Compound; Space group; Functional; Result
Mg7Rh2Sn2; Immm; DFT-r2SCAN; "mean Bader atomic volume of magnesium 7.3 Å3; mean Bader atomic volume of rhodium 42.8 Å3; mean Bader atomic volume of tin 39.3 Å3"
SrCaNi(PO4)2; P-1; r2SCAN+U; "mean Bader atomic volume of strontium 17.2 Å3; mean Bader atomic volume of calcium 11.5 Å3; mean Bader atomic volume of nickel 9.5 Å3; mean Bader atomic volume of phosphorus 2.8 Å3; mean Bader atomic volume of oxygen 14.8 Å3"